1. LaNiO3 (space group R-3c): HSE06 unit cell volume (hexagonal axes, 30 atoms) 337.7 Å³
2. Ir3LaNi2 (space group Amm2): r2SCAN unit cell volume (12 atoms) 194.9 Å³
3. AmCrNbO6Sr (space group F-43m): r2SCAN+U unit cell volume (40 atoms) 492.4 Å³
4. O4Rb3Re (space group Imm2): MACE-MPA-0+D3(BJ) (machine-learned potential) (remark: doubtful: it relaxed to a cell whose proportions differ from the given one's by over 8%) unit cell volume (16 atoms) 354.9 Å³
5. zinc-blende beryllium selenide (space group F-43m): r2SCAN unit cell volume 137.5 Å³, number of atoms in the cell 8
6. CaNiNpO6 (space group C2/c): r2SCAN+U unit cell volume 474.1 Å³, number of formula units Z 4, volume per atom 13.17 Å³
7. C4CrO4V7 (space group Cm): SevenNet-l3i5 (machine-learned potential) unit cell volume 317.9 Å³, number of formula units Z 2
8. Al5GaN6 (space group P3m1): PET-OMat-S (machine-learned potential) unit cell volume (12 atoms) 129.8 Å³, volume per atom 10.81 Å³